1. MoNb2O8 (Cmm2, No. 35): DFT-r2SCAN cell volume (22 atoms) 308.1 Å³, volume per atom 14.00 Å³
2. MoPbO4 (I4_1/amd, No. 141): DFT-r2SCAN cell volume 411.8 Å³, number of atoms in the cell 24, volume per atom 17.16 Å³